First-principles data

We ran DFT-PBEsol on Sc2AuIn8 (space group No. 123) and found that its frequency of the lowest Γ-point optical mode (negative values denote imaginary frequencies) is 39.86 1/cm.
When the (110) surface of BiFeO3 (space group Pna21) is calculated with r2SCAN+U, the surface energy per unit area is 0.7 J m-2.
We ran DFT-r2SCAN on TaNbRh2 (space group No. 123) and found that its C_abs/V of a small sphere in water (400–700 nm) is 10 μm²/μm³ and its C_abs/V of a small sphere in water (700–1350 nm) is 5.7 μm²/μm³.
We ran DFT-r2SCAN on HfZrCS (space group No. 186) and found that its mean Bader effective charge Q_B of Hf is 1.89 e, its mean Bader effective charge Q_B of Zr is 1.78 e, its mean Bader effective charge Q_B of C is -2.25 e and its mean Bader effective charge Q_B of S is -1.42 e.
When the (10-11) surface of rhombohedral SbI3 (space group No. 148) (I termination above I and Sb, from the bulk band edges) is calculated with r2SCAN+rVV10, the VBM depth below vacuum is 6.2 eV.
We ran SevenNet-0 (machine-learned potential) on Ba2Cu6P3 (space group No. 189) and found that its B_0 is 39 GPa.
We ran DFT-r2SCAN on Ba2Pd3PtIn4 (space group No. 115) and found that its CIELAB lightness is 85, its CIELAB a* is -5, its CIELAB b* (+ yellow, − blue) is 20 and its CIELAB chroma C* is 20.
When Sr8CaP6 (space group No. 148) is calculated with r2SCAN with spin–orbit coupling (remark: The undoped crystal's own electrons and holes change the coefficient by 10 μV/K or more up to 10¹⁸ per cm³ at 900 K, and the second set's often at heavier doping and lower temperature too. Those values hang on the gap, and on giving electrons and holes the same relaxation time. r2SCAN usually makes a gap too narrow. HSE06 gives these bands a gap of 1.23 eV), the thermoelectric power of the undoped crystal at 600 K is -85 μV K⁻¹ and the thermoelectric power of the undoped crystal at 900 K is -98 μV K⁻¹.